Computed values

Sr₂Ir₃O₈ (C2/m, #12) was studied in HSE06, where its highest Ir on-site moment magnitude within atom-centered spheres equals 0.46 μB and its highest O on-site moment magnitude within atom-centered spheres equals 0.17 μB.